Computed values

bismuth americium oxide BiAmO3 [#12]; r2SCAN; average volume of bismuth atoms by Bader partitioning: 23.3 Å³; average volume of americium atoms by Bader partitioning: 18.2 Å³; average volume of oxygen atoms by Bader partitioning: 14.4 Å³
C11H16O2 [#4]; r2SCAN+rVV10; average volume of carbon atoms by Bader partitioning: 9.6 Å³; average volume of hydrogen atoms by Bader partitioning: 6.0 Å³; average volume of oxygen atoms by Bader partitioning: 15.8 Å³
H4N12P6Pb [#42]; r2SCAN; average volume of lead atoms by Bader partitioning: 22.1 Å³; average volume of phosphorus atoms by Bader partitioning: 3.4 Å³; average volume of nitrogen atoms by Bader partitioning: 16.1 Å³; average volume of hydrogen atoms by Bader partitioning: 3.1 Å³
Ag2BaSiTe4 [#23]; r2SCAN+rVV10; average volume of silver atoms by Bader partitioning: 23.8 Å³; average volume of barium atoms by Bader partitioning: 28.6 Å³; average volume of silicon atoms by Bader partitioning: 15.5 Å³; average volume of tellurium atoms by Bader partitioning: 40.0 Å³
Li2CeO3 [Cmmm]; r2SCAN; average volume of lithium atoms by Bader partitioning: 3.4 Å³; average volume of cerium atoms by Bader partitioning: 15.9 Å³; average volume of oxygen atoms by Bader partitioning: 17.6 Å³
BaO9TeW2 [#4]; r2SCAN; average volume of barium atoms by Bader partitioning: 23.8 Å³; average volume of tungsten atoms by Bader partitioning: 9.1 Å³; average volume of tellurium atoms by Bader partitioning: 16.8 Å³; average volume of oxygen atoms by Bader partitioning: 13.9 Å³
barium scandium tin oxide Ba3ScSn2O9 [#164]; r2SCAN; average volume of barium atoms by Bader partitioning: 22.0 Å³; average volume of scandium atoms by Bader partitioning: 8.2 Å³; average volume of tin atoms by Bader partitioning: 9.6 Å³; average volume of oxygen atoms by Bader partitioning: 13.5 Å³
O9P3Sn [#149]; r2SCAN; average volume of tin atoms by Bader partitioning: 15.2 Å³; average volume of phosphorus atoms by Bader partitioning: 2.9 Å³; average volume of oxygen atoms by Bader partitioning: 17.2 Å³
La5Ir2 [C2/c]; r2SCAN; average volume of lanthanum atoms by Bader partitioning: 29.0 Å³; average volume of iridium atoms by Bader partitioning: 34.8 Å³
La4BiTe2Se [P2/m]; r2SCAN+rVV10; average volume of lanthanum atoms by Bader partitioning: 24.7 Å³; average volume of bismuth atoms by Bader partitioning: 44.5 Å³; average volume of tellurium atoms by Bader partitioning: 43.0 Å³; average volume of selenium atoms by Bader partitioning: 34.8 Å³
Ba5In4Te4S7 [Imm2]; r2SCAN+rVV10; average volume of barium atoms by Bader partitioning: 27.6 Å³; average volume of indium atoms by Bader partitioning: 20.9 Å³; average volume of tellurium atoms by Bader partitioning: 44.6 Å³; average volume of sulfur atoms by Bader partitioning: 32.9 Å³
CaIrGa3Al [Pmma]; r2SCAN; average volume of calcium atoms by Bader partitioning: 13.8 Å³; average volume of iridium atoms by Bader partitioning: 28.1 Å³; average volume of gallium atoms by Bader partitioning: 19.8 Å³; average volume of aluminum atoms by Bader partitioning: 7.8 Å³
Nb2CoGe [P21/m]; r2SCAN; average volume of niobium atoms by Bader partitioning: 14.8 Å³; average volume of cobalt atoms by Bader partitioning: 14.9 Å³; average volume of germanium atoms by Bader partitioning: 17.9 Å³
Ca2Cu5Ga5 intermetallic [#47]; r2SCAN; average volume of calcium atoms by Bader partitioning: 13.7 Å³; average volume of copper atoms by Bader partitioning: 16.4 Å³; average volume of gallium atoms by Bader partitioning: 17.3 Å³
zirconium gold antimonide Zr6AuSb2 [#189]; r2SCAN; average volume of zirconium atoms by Bader partitioning: 18.2 Å³; average volume of gold atoms by Bader partitioning: 28.6 Å³; average volume of antimony atoms by Bader partitioning: 31.5 Å³
yttrium ruthenium germanide YRuGe2 [#11]; r2SCAN; average volume of yttrium atoms by Bader partitioning: 16.5 Å³; average volume of ruthenium atoms by Bader partitioning: 19.9 Å³; average volume of germanium atoms by Bader partitioning: 20.3 Å³
AcGeS4Tl [#11]; r2SCAN+rVV10; average volume of thallium atoms by Bader partitioning: 30.4 Å³; average volume of actinium atoms by Bader partitioning: 24.3 Å³; average volume of germanium atoms by Bader partitioning: 12.2 Å³; average volume of sulfur atoms by Bader partitioning: 30.1 Å³
potassium chromium hafnium sulfide KCrHfS4 [#6]; r2SCAN; average volume of potassium atoms by Bader partitioning: 21.6 Å³; average volume of chromium atoms by Bader partitioning: 9.9 Å³; average volume of hafnium atoms by Bader partitioning: 12.0 Å³; average volume of sulfur atoms by Bader partitioning: 28.9 Å³
niobium nickel phosphide Nb2NiP [#11]; r2SCAN; average volume of niobium atoms by Bader partitioning: 14.2 Å³; average volume of nickel atoms by Bader partitioning: 13.3 Å³; average volume of phosphorus atoms by Bader partitioning: 16.1 Å³
W3Ru [Pm-3n]; r2SCAN; average volume of tungsten atoms by Bader partitioning: 15.1 Å³; average volume of ruthenium atoms by Bader partitioning: 16.5 Å³
rubidium barium rhodium oxide Rb3Ba2RhO6 [#12]; r2SCAN; average volume of rubidium atoms by Bader partitioning: 24.8 Å³; average volume of barium atoms by Bader partitioning: 24.0 Å³; average volume of rhodium atoms by Bader partitioning: 11.1 Å³; average volume of oxygen atoms by Bader partitioning: 15.0 Å³
lanthanum gallium phosphide LaGaP [#12]; r2SCAN+rVV10; average volume of lanthanum atoms by Bader partitioning: 22.2 Å³; average volume of gallium atoms by Bader partitioning: 23.5 Å³; average volume of phosphorus atoms by Bader partitioning: 28.7 Å³
Ca2EuAsCl3 [P4/mmm]; r2SCAN+rVV10; average volume of calcium atoms by Bader partitioning: 14.2 Å³; average volume of europium atoms by Bader partitioning: 20.0 Å³; average volume of arsenic atoms by Bader partitioning: 40.6 Å³; average volume of chlorine atoms by Bader partitioning: 34.4 Å³
calcium gallium tantalum oxide CaGaTaO5 [#15]; r2SCAN; average volume of calcium atoms by Bader partitioning: 12.7 Å³; average volume of gallium atoms by Bader partitioning: 8.7 Å³; average volume of tantalum atoms by Bader partitioning: 8.8 Å³; average volume of oxygen atoms by Bader partitioning: 14.7 Å³
Ba8RhAu2Sb [P2/m]; r2SCAN; average volume of barium atoms by Bader partitioning: 44.5 Å³; average volume of rhodium atoms by Bader partitioning: 47.8 Å³; average volume of gold atoms by Bader partitioning: 59.0 Å³; average volume of antimony atoms by Bader partitioning: 66.4 Å³
Al2CaO6Te [#15]; r2SCAN; average volume of calcium atoms by Bader partitioning: 11.7 Å³; average volume of aluminum atoms by Bader partitioning: 3.6 Å³; average volume of tellurium atoms by Bader partitioning: 16.5 Å³; average volume of oxygen atoms by Bader partitioning: 16.1 Å³
weberite manganese pyroantimonate; r2SCAN+U; average volume of manganese atoms by Bader partitioning: 11.2 Å³; average volume of antimony atoms by Bader partitioning: 8.8 Å³; average volume of oxygen atoms by Bader partitioning: 13.1 Å³
LaZn5 intermetallic [#191]; r2SCAN; average volume of lanthanum atoms by Bader partitioning: 22.8 Å³; average volume of zinc atoms by Bader partitioning: 16.9 Å³
Mn4Ga11 intermetallic [#2]; r2SCAN; average volume of manganese atoms by Bader partitioning: 12.7 Å³; average volume of gallium atoms by Bader partitioning: 16.3 Å³
AsMg2MnO6 [#1]; r2SCAN+U; average volume of magnesium atoms by Bader partitioning: 4.6 Å³; average volume of manganese atoms by Bader partitioning: 8.0 Å³; average volume of arsenic atoms by Bader partitioning: 6.0 Å³; average volume of oxygen atoms by Bader partitioning: 12.5 Å³
lithium rhenium oxide Li2ReO3 [#167]; r2SCAN; average volume of lithium atoms by Bader partitioning: 2.7 Å³; average volume of rhenium atoms by Bader partitioning: 11.5 Å³; average volume of oxygen atoms by Bader partitioning: 11.9 Å³
Mg14ZnAl intermetallic [#38]; r2SCAN; average volume of magnesium atoms by Bader partitioning: 14.0 Å³; average volume of zinc atoms by Bader partitioning: 45.7 Å³; average volume of aluminum atoms by Bader partitioning: 50.5 Å³